First-principles data

[HSE06 + spin-orbit coupling] tetragonal Cd3SiO5 (space group P4/nmm), positive charge carriers (holes): thermopower at 900 K for a doping level of 1e+18 cm⁻³ = 837 μV K⁻¹, thermopower at 900 K for a doping level of 1e+19 cm⁻³ = 639 μV K⁻¹, thermopower at 900 K for a doping level of 1e+20 cm⁻³ = 441 μV K⁻¹, thermopower at 900 K for a doping level of 1e+21 cm⁻³ = 248 μV K⁻¹
[HSE06 + spin-orbit coupling] monoclinic Pb2Te3 (space group C2/c), positive charge carriers (holes): thermopower at 900 K for a doping level of 1e+18 cm⁻³ = 3 μV K⁻¹, thermopower at 900 K for a doping level of 1e+19 cm⁻³ = 162 μV K⁻¹, thermopower at 900 K for a doping level of 1e+20 cm⁻³ = 261 μV K⁻¹, thermopower at 900 K for a doping level of 1e+21 cm⁻³ = 97 μV K⁻¹
[HSE06 hybrid DFT] rhombohedral PrCsS2 (space group R-3m), conduction-band electrons: thermopower at 900 K for a doping level of 1e+18 cm⁻³ = -663 μV K⁻¹, thermopower at 900 K for a doping level of 1e+19 cm⁻³ = -465 μV K⁻¹, thermopower at 900 K for a doping level of 1e+20 cm⁻³ = -271 μV K⁻¹, thermopower at 900 K for a doping level of 1e+21 cm⁻³ = -105 μV K⁻¹
[r2SCAN + spin-orbit coupling] Sr2Bi2O2Te3 (space group C2/m), electrons (remark: The undoped crystal's own electrons and holes change the coefficient by 10 μV/K or more up to 10¹⁸ per cm³ at 600 K and up to 10¹⁹ at 900 K, and the second set's often at heavier doping and lower temperature too. Those values, of which some even have their sign reversed, hang on the gap, and on giving electrons and holes the same relaxation time. r2SCAN usually makes a gap too narrow. HSE06 gives these bands a gap of 0.84 eV): thermopower at 900 K for a doping level of 1e+18 cm⁻³ = 34 μV K⁻¹, thermopower at 900 K for a doping level of 1e+19 cm⁻³ = -453 μV K⁻¹, thermopower at 900 K for a doping level of 1e+20 cm⁻³ = -340 μV K⁻¹, thermopower at 900 K for a doping level of 1e+21 cm⁻³ = -149 μV K⁻¹
[r2SCAN + spin-orbit coupling] cubic Pt2Nd2O7 (space group Fd-3m), conduction-band electrons (remark: The undoped crystal's own electrons and holes change the coefficient by 10 μV/K or more up to 10¹⁸ per cm³ at 900 K, and the second set's often at heavier doping and lower temperature too. Those values hang on the gap, and on giving electrons and holes the same relaxation time. r2SCAN usually makes a gap too narrow. In the DFT code and without spin-orbit coupling, HSE06 gives these bands a gap of 2.67 eV): thermopower at 900 K for a doping level of 1e+18 cm⁻³ = -675 μV K⁻¹, thermopower at 900 K for a doping level of 1e+19 cm⁻³ = -492 μV K⁻¹, thermopower at 900 K for a doping level of 1e+20 cm⁻³ = -297 μV K⁻¹, thermopower at 900 K for a doping level of 1e+21 cm⁻³ = -121 μV K⁻¹
[HSE06 + spin-orbit coupling] triclinic GaInZnTe2Se2 (space group P1), positive charge carriers (holes): thermopower at 900 K for a doping level of 1e+18 cm⁻³ = 662 μV K⁻¹, thermopower at 900 K for a doping level of 1e+19 cm⁻³ = 465 μV K⁻¹, thermopower at 900 K for a doping level of 1e+20 cm⁻³ = 277 μV K⁻¹, thermopower at 900 K for a doping level of 1e+21 cm⁻³ = 123 μV K⁻¹
[r2SCAN + spin-orbit coupling] triclinic Ba3Te4O11 (space group P-1), conduction-band electrons: thermopower at 900 K for a doping level of 1e+18 cm⁻³ = -704 μV K⁻¹, thermopower at 900 K for a doping level of 1e+19 cm⁻³ = -506 μV K⁻¹, thermopower at 900 K for a doping level of 1e+20 cm⁻³ = -307 μV K⁻¹, thermopower at 900 K for a doping level of 1e+21 cm⁻³ = -105 μV K⁻¹
[r2SCAN + spin-orbit coupling] monoclinic ErCl3 (space group C2/m), positive charge carriers (holes): thermopower at 900 K for a doping level of 1e+18 cm⁻³ = 780 μV K⁻¹, thermopower at 900 K for a doping level of 1e+19 cm⁻³ = 581 μV K⁻¹, thermopower at 900 K for a doping level of 1e+20 cm⁻³ = 384 μV K⁻¹, thermopower at 900 K for a doping level of 1e+21 cm⁻³ = 196 μV K⁻¹